Simulation summary

r²SCAN predicts that hexagonal ThK2F6 (space group #189) has an electrons per atom (filled shells, K 3p) of 6.0, a band centre from the valence band top (filled shells, K 3p) of -9.06 eV, an electrons per atom (filled shells, Th 6d) of 1.1, a band centre from the valence band top (filled shells, Th 6d) of -2.17 eV, an electrons per atom (filled shells, Th 5f) of 0.5 and a band centre from the valence band top (filled shells, Th 5f) of -1.33 eV.

r²SCAN predicts that monoclinic Bi14O34S5 (space group #5) has an electrons per atom (filled shells, Bi 6s) of 1.7, a band centre from the valence band top (filled shells, Bi 6s) of -10.06 eV, an electrons per atom (filled shells, Bi 6p) of 1.3, a band centre from the valence band top (filled shells, Bi 6p) of -5.34 eV, an electrons per atom (filled shells, S 3p) of 1.5 and a band centre from the valence band top (filled shells, S 3p) of -7.50 eV.

r²SCAN gives tetragonal Zn9Au2Sr (space group #141) an electrons per atom (filled shells, Au 5d) of 9.8, a band centre from the Fermi level (filled shells, Au 5d) of -5.23 eV, an electrons per atom (filled shells, Zn 3d) of 10 and a band centre from the Fermi level (filled shells, Zn 3d) of -7.54 eV.

r²SCAN gives CaLa5N6 (space group C2/m) an electrons per atom (filled shells, La 5d) of 1.6, a band centre from the Fermi level (filled shells, La 5d) of -1.62 eV, an electrons per atom (filled shells, La 4f) of 0.2, a band centre from the Fermi level (filled shells, La 4f) of -0.97 eV, an electrons per atom (filled shells, N 2p) of 4.0 and a band centre from the Fermi level (filled shells, N 2p) of -1.14 eV.

r²SCAN predicts that rhombohedral Sr3Al2Se6O18 (space group #167) has an electrons per atom (filled shells, Al 3p) of 0.7, a band centre from the valence band top (filled shells, Al 3p) of -4.85 eV, an electrons per atom (filled shells, Se 4p) of 2.1, a band centre from the valence band top (filled shells, Se 4p) of -4.83 eV, an electrons per atom (filled shells, O 2p) of 5.0 and a band centre from the valence band top (filled shells, O 2p) of -2.64 eV.

r²SCAN+rVV10 gives RbTl4I5 (space group Immm) an electrons per atom (filled shells, Rb 4p) of 6.0, a band centre from the valence band top (filled shells, Rb 4p) of -10.28 eV, an electrons per atom (filled shells, Tl 6s) of 2.0, a band centre from the valence band top (filled shells, Tl 6s) of -4.11 eV, an electrons per atom (filled shells, Tl 6p) of 0.9 and an electrons per atom (filled shells, I 5p) of 5.3.

r²SCAN predicts that layered RhLiO2 has an electrons per atom (filled shells, Rh 4d) of 7.4, a band centre from the valence band top (filled shells, Rh 4d) of -2.43 eV, an electrons per atom (filled shells, O 2p) of 5.0 and a band centre from the valence band top (filled shells, O 2p) of -4.56 eV.

r²SCAN+rVV10 predicts that orthorhombic HfCa2Se4 (space group #55) has an electrons per atom (filled shells, Hf 5d) of 2.5, an electrons per atom (filled shells, Se 4p) of 5.0 and a band centre from the valence band top (filled shells, Se 4p) of -2.25 eV.

r²SCAN gives cubic PdBaSi (space group #198) an electrons per atom (filled shells, Ba 5p) of 6.0, a band centre from the Fermi level (filled shells, Ba 5p) of -13.62 eV, an electrons per atom (filled shells, Pd 4d) of 9.4, a band centre from the Fermi level (filled shells, Pd 4d) of -3.50 eV, an electrons per atom (filled shells, Si 3p) of 3.3 and a band centre from the Fermi level (filled shells, Si 3p) of -2.24 eV.

r²SCAN gives orthorhombic IrNiGe2 (space group #26) an electrons per atom (filled shells, Ge 4p) of 2.8 and a band centre from the Fermi level (filled shells, Ge 4p) of -4.18 eV.

r²SCAN gives orthorhombic PtBa (space group #63) an electrons per atom (filled shells, Ba 5p) of 6.0, a band centre from the Fermi level (filled shells, Ba 5p) of -13.23 eV, an electrons per atom (filled shells, Pt 5d) of 9.5 and a band centre from the Fermi level (filled shells, Pt 5d) of -2.08 eV.

r²SCAN gives monoclinic SnPt9Sb2 (space group #10) an electrons per atom (filled shells, Sb 5s) of 1.7, a band centre from the Fermi level (filled shells, Sb 5s) of -10.40 eV, an electrons per atom (filled shells, Sb 5p) of 3.0 and a band centre from the Fermi level (filled shells, Sb 5p) of -5.78 eV.

r²SCAN+rVV10 predicts that monoclinic C22H18O8Zn (space group #5) has an electrons per atom (filled shells, Zn 3d) of 10, a band centre from the valence band top (filled shells, Zn 3d) of -5.31 eV, an electrons per atom (filled shells, H 1s) of 0.6, a band centre from the valence band top (filled shells, H 1s) of -6.65 eV, an electrons per atom (filled shells, C 2p) of 2.7 and a band centre from the valence band top (filled shells, C 2p) of -5.20 eV.

r²SCAN gives TaNbNiRh (space group P4mm) an electrons per atom (filled shells, Ta 5d) of 3.9, a band centre from the Fermi level (filled shells, Ta 5d) of -2.70 eV, an electrons per atom (filled shells, Nb 4d) of 4.3, a band centre from the Fermi level (filled shells, Nb 4d) of -2.59 eV, an electrons per atom (filled shells, Ni 3d) of 8.8 and a band centre from the Fermi level (filled shells, Ni 3d) of -2.02 eV.

r²SCAN+rVV10 gives Au4Sn2Bi3 (space group C2/m) an electrons per atom (filled shells, Au 5d) of 9.6, a band centre from the Fermi level (filled shells, Au 5d) of -4.87 eV, an electrons per atom (filled shells, Sn 5s) of 1.7, a band centre from the Fermi level (filled shells, Sn 5s) of -7.14 eV, an electrons per atom (filled shells, Sn 5p) of 2.6 and a band centre from the Fermi level (filled shells, Sn 5p) of -3.44 eV.

r²SCAN predicts that ScPdCuSi2 (space group I-4m2) has an electrons per atom (filled shells, Si 3p) of 3.2 and a band centre from the Fermi level (filled shells, Si 3p) of -3.82 eV.

r²SCAN predicts that trigonal CsK2ScP2O8 (space group #164) has an electrons per atom (filled shells, P 3p) of 1.1, a band centre from the valence band top (filled shells, P 3p) of -4.82 eV, an electrons per atom (filled shells, O 2p) of 5.1 and a band centre from the valence band top (filled shells, O 2p) of -2.53 eV.

r²SCAN predicts that Ba2Pd5As3 (space group Ibam) has an electrons per atom (filled shells, Ba 5p) of 6.0, a band centre from the Fermi level (filled shells, Ba 5p) of -13.23 eV, an electrons per atom (filled shells, Pd 4d) of 9.4, a band centre from the Fermi level (filled shells, Pd 4d) of -2.92 eV, an electrons per atom (filled shells, As 4s) of 1.7 and a band centre from the Fermi level (filled shells, As 4s) of -11.17 eV.

r²SCAN+U predicts that MnSn2SbO8 (space group Cmmm) has an electrons per atom (filled shells, Mn 3d) of 4.8, a band centre from the valence band top (filled shells, Mn 3d) of -3.87 eV, an electrons per atom (filled shells, Sn 5s) of 0.6, a band centre from the valence band top (filled shells, Sn 5s) of -7.66 eV, an electrons per atom (filled shells, Sn 5p) of 0.9 and a band centre from the valence band top (filled shells, Sn 5p) of -5.07 eV.

r²SCAN gives monoclinic Al2O3 (space group #14) an electrons per atom (filled shells, Al 3p) of 0.7, a band centre from the valence band top (filled shells, Al 3p) of -3.40 eV, an electrons per atom (filled shells, O 2p) of 5.2 and a band centre from the valence band top (filled shells, O 2p) of -2.41 eV.

r²SCAN predicts that rhombohedral InAg4Sc2 (space group #166) has an electrons per atom (filled shells, In 5p) of 2.9 and a band centre from the Fermi level (filled shells, In 5p) of -2.40 eV.

r²SCAN+rVV10 gives triclinic C17H11Cl2N3O (space group #2) an electrons per atom (filled shells, C 2p) of 2.7, a band centre from the valence band top (filled shells, C 2p) of -4.84 eV, an electrons per atom (filled shells, H 1s) of 0.7, a band centre from the valence band top (filled shells, H 1s) of -5.92 eV, an electrons per atom (filled shells, O 2p) of 4.6 and a band centre from the valence band top (filled shells, O 2p) of -3.08 eV.

r²SCAN+U gives orthorhombic V2NiO6 (space group #38) an electrons per atom (filled shells, Ni 3d) of 8.1, a band centre from the valence band top (filled shells, Ni 3d) of -2.55 eV, an electrons per atom (filled shells, V 3d) of 2.9, a band centre from the valence band top (filled shells, V 3d) of -3.51 eV, an electrons per atom (filled shells, O 2p) of 4.8 and a band centre from the valence band top (filled shells, O 2p) of -2.59 eV.

r²SCAN gives tetragonal CoMnYP2 (space group #119) an electrons per atom (filled shells, Y 4d) of 2.3, an electrons per atom (filled shells, Mn 3d) of 6.2, a band centre from the Fermi level (filled shells, Mn 3d) of -1.99 eV, an electrons per atom (filled shells, Co 3d) of 8.0, a band centre from the Fermi level (filled shells, Co 3d) of -2.40 eV and an electrons per atom (filled shells, P 3p) of 3.6.